Calculated properties

| compound | symmetry | functional | remark | result |
|---|---|---|---|---|
| NaCl-type LiI | - | PBE | - | volume of the unit cell 218.3 Å³; number of formula units Z 4; volume per atom 27.28 Å³ |
| GeSiO4 | P21, monoclinic | LDA | - | unit cell volume 168.0 Å³; number of formula units Z 2; volume per atom 14.00 Å³ |
| rock-salt GaAs | Fm-3m | rSCAN | - | unit-cell volume (8 atoms) 151.3 Å³ |
| C2GeSi9 | P3m1, trigonal | HSE12 | - | unit-cell volume 202.1 Å³; number of formula units Z 1 |
| Pt2SnBi | Pmmn, orthorhombic | r2SCAN | - | unit cell volume (Z = 2) 173.8 Å³ |
| Ba4In6O13 | Iba2, orthorhombic | r²SCANh | - | volume of the unit cell 1441 Å³; number of atoms in the cell 92; volume per atom 15.66 Å³ |
| Ta3RhGe2C | Fd-3m, cubic | PBEsol | - | volume of the conventional unit cell 1576 Å³; number of atoms in the cell 112 |
| CaMn4BiO7 | C2, monoclinic | PBE+U | - | conventional cell volume (Z = 2) 375.2 Å³ |
| BAl4PSb4 | R3m | HSE06 | - | volume of the unit cell (hexagonal axes, Z = 3) 754.7 Å³; volume per atom 25.16 Å³ |
| Sn2Sb2Te5 | P-3m1, trigonal | r²SCAN+rVV10 | - | conventional cell volume 290.5 Å³; number of formula units Z 1; volume per atom 32.28 Å³ |
| K5CdP2I | P63/mmc, hexagonal | r2SCAN | - | cell volume 653.0 Å³; number of atoms in the cell 18 |
| Cs2Li2HfSe4 | C222 | r²SCAN+rVV10 | - | volume of the conventional unit cell (Z = 2) 558.2 Å³ |
| 3R-MoS2 | R3m, rhombohedral | GFN1-xTB (tight binding) | doubtful: it relaxed to a cell whose proportions differ from the given one's by over 8% | conventional cell volume (hexagonal axes) 160.1 Å³; number of formula units Z 3 |
| Nb2Co7 | C2/m | PBEsol | - | conventional cell volume (18 atoms) 208.8 Å³; volume per atom 11.60 Å³ |
| Ga3BiTe2 | I4/mmm, tetragonal | LAK | - | unit cell volume 333.0 Å³; number of formula units Z 2; volume per atom 27.75 Å³ |
| RbInHfCl6 | P-31c, trigonal | r²SCAN+rVV10 | - | volume of the unit cell 563.9 Å³; number of formula units Z 2 |